When La4RuPd2 in C2/m is calculated with r²SCAN, the intraband plasma frequency is 3.06 eV, the r.m.s. Fermi speed is 3.97 ×10⁵ m/s, the ρ0 × λ is 21.8 ×10⁻¹⁶ Ω m², the minimum plasma frequency is 2.83 eV, the ħω_p (max) is 3.29 eV and the ρλ product along the best axis is 19.1 ×10⁻¹⁶ Ω m².